First-principles data

Compound	Symmetry	System	Method	Remark	Result
Y2CrO6	C2/c, #15	n-type carriers	r²SCAN with spin–orbit coupling	The electrons are so heavy that they may hop rather than move in bands, which the calculation assumes	S (300 K, doping 1e+18 cm⁻³) -719 uV/K; S (300 K, doping 1e+19 cm⁻³) -521 uV/K; S (300 K, doping 1e+20 cm⁻³) -324 uV/K; S (300 K, doping 1e+21 cm⁻³) -141 uV/K
GaNbF6	R-3, #148	p-type transport	r²SCAN with spin–orbit coupling	-	S (300 K, doping 1e+18 cm⁻³) 665 uV/K; S (300 K, doping 1e+19 cm⁻³) 467 uV/K; S (300 K, doping 1e+20 cm⁻³) 274 uV/K; S (300 K, doping 1e+21 cm⁻³) 112 uV/K
calcium tetrafluoroborate	C2/m, #12	p-type transport	r²SCAN with spin–orbit coupling	The holes are so heavy that they may hop rather than move in bands, which the calculation assumes	S (300 K, doping 1e+18 cm⁻³) 820 uV/K; S (300 K, doping 1e+19 cm⁻³) 621 uV/K; S (300 K, doping 1e+20 cm⁻³) 423 uV/K; S (300 K, doping 1e+21 cm⁻³) 227 uV/K
TiGeO3	I4/m, #87	p-type transport	r²SCAN+U with spin–orbit coupling	-	S (300 K, doping 1e+18 cm⁻³) 518 uV/K; S (300 K, doping 1e+19 cm⁻³) 322 uV/K; S (300 K, doping 1e+20 cm⁻³) 147 uV/K; S (300 K, doping 1e+21 cm⁻³) 72 uV/K
Bi2Te2O7	C2/m, #12	p-type transport	r²SCAN with spin–orbit coupling	-	S (300 K, doping 1e+18 cm⁻³) 656 uV/K; S (300 K, doping 1e+19 cm⁻³) 458 uV/K; S (300 K, doping 1e+20 cm⁻³) 261 uV/K; S (300 K, doping 1e+21 cm⁻³) 79 uV/K
high-temperature monoclinic bismuth(III) phosphate	-	p-type transport	r²SCAN with spin–orbit coupling	-	S (300 K, doping 1e+18 cm⁻³) 566 uV/K; S (300 K, doping 1e+19 cm⁻³) 369 uV/K; S (300 K, doping 1e+20 cm⁻³) 184 uV/K; S (300 K, doping 1e+21 cm⁻³) 77 uV/K
Bi3SbTe6	P2_1/m, #11	p-type transport	HSE06 with spin–orbit coupling	-	S (300 K, doping 1e+18 cm⁻³) 513 uV/K; S (300 K, doping 1e+19 cm⁻³) 317 uV/K; S (300 K, doping 1e+20 cm⁻³) 138 uV/K
La3Au3Bi4	I-43d, #220	n-type carriers	HSE06 with spin–orbit coupling	-	S (300 K, doping 1e+18 cm⁻³) -469 uV/K; S (300 K, doping 1e+19 cm⁻³) -276 uV/K; S (300 K, doping 1e+20 cm⁻³) -116 uV/K; S (300 K, doping 1e+21 cm⁻³) -40 uV/K
Y3NTe3	P2_1/c, #14	n-type carriers	HSE06 with spin–orbit coupling	-	S (300 K, doping 1e+18 cm⁻³) -548 uV/K; S (300 K, doping 1e+19 cm⁻³) -352 uV/K; S (300 K, doping 1e+20 cm⁻³) -171 uV/K; S (300 K, doping 1e+21 cm⁻³) -52 uV/K
strontium zinc tungstate	I4/m, #87	n-type carriers	r²SCAN with spin–orbit coupling	-	S (300 K, doping 1e+18 cm⁻³) -697 uV/K; S (300 K, doping 1e+19 cm⁻³) -499 uV/K; S (300 K, doping 1e+20 cm⁻³) -305 uV/K; S (300 K, doping 1e+21 cm⁻³) -137 uV/K
lithium metatantalate	P2_13, #198	n-type carriers	HSE06 with spin–orbit coupling	-	S (300 K, doping 1e+18 cm⁻³) -701 uV/K; S (300 K, doping 1e+19 cm⁻³) -503 uV/K; S (300 K, doping 1e+20 cm⁻³) -307 uV/K; S (300 K, doping 1e+21 cm⁻³) -129 uV/K
Zn2Sn3O8	C2/m, #12	p-type transport	r²SCAN with spin–orbit coupling	-	S (300 K, doping 1e+18 cm⁻³) 725 uV/K; S (300 K, doping 1e+19 cm⁻³) 526 uV/K; S (300 K, doping 1e+20 cm⁻³) 330 uV/K; S (300 K, doping 1e+21 cm⁻³) 145 uV/K